Q: What does PBEsol give for Al₂CTe in P4̄m2, tetragonal?
A: The lowest zone-centre optic mode frequency (negative when imaginary) is 139.5 cm^-1.

Q: What does PBEsol give for AuGaCl₄ in I4̄, tetragonal?
A: The lowest zone-centre optic mode frequency (negative when imaginary) is -32.52 cm^-1.

Q: What does r2SCAN give for RaMgPH in P3m1, trigonal (+1% biaxial strain in the (0001) plane)?
A: The lowest zone-centre optic mode frequency (negative when imaginary) is 119.5 cm^-1, the mean electronic dielectric constant ε∞ is 6.705, the directionally averaged long-wavelength refractive index is 2.589 and the linear birefringence (e-ray index minus o-ray index) is -0.085.

Q: What does r2SCAN give for NaP₃ in I4/mcm, tetragonal?
A: The lowest zone-centre optic mode frequency (negative when imaginary) is 31.50 cm^-1.